| Compound | Symmetry | Theory | Result |
|---|---|---|---|
| Pt₂RhTa | No. 123 | r²SCAN | resistivity times mean free path along worst axis 42.7 ×10⁻¹⁶ Ω m² |
| GeSeTi | No. 129 | r²SCAN | resistivity times mean free path along worst axis 191 ×10⁻¹⁶ Ω m² |
| AgB₂Mg₂Rh₅ | No. 127 | r²SCAN | resistivity times mean free path along worst axis 36.9 ×10⁻¹⁶ Ω m² |
| Au₂Bi₈Rh₃ | No. 65 | r²SCAN+rVV10 | resistivity times mean free path along worst axis 19.0 ×10⁻¹⁶ Ω m² |
| Au2AlSn | R-3m | r²SCAN | resistivity times mean free path along worst axis 10.4 ×10⁻¹⁶ Ω m² |
| La₄NNi₂ | No. 12 | r²SCAN | resistivity times mean free path along worst axis 29.0 ×10⁻¹⁶ Ω m² |
| AlPdPtY | No. 164 | r²SCAN | resistivity times mean free path along worst axis 20.1 ×10⁻¹⁶ Ω m² |
| Ga₃PdSr | No. 107 | r²SCAN | resistivity times mean free path along worst axis 16.3 ×10⁻¹⁶ Ω m² |
| La₂Pd₃ScSn₄ | No. 115 | r²SCAN | resistivity times mean free path along worst axis 93.5 ×10⁻¹⁶ Ω m² |
| Ca₃In₃NiSi₂ | No. 189 | r²SCAN | resistivity times mean free path along worst axis 32.3 ×10⁻¹⁶ Ω m² |
| LaSi₄Zr₂ | No. 71 | r²SCAN | resistivity times mean free path along worst axis 24.6 ×10⁻¹⁶ Ω m² |
| CoPt₈Rh₂ | No. 12 | r²SCAN | resistivity times mean free path along worst axis 10.4 ×10⁻¹⁶ Ω m²; spin polarisation of current -9 % |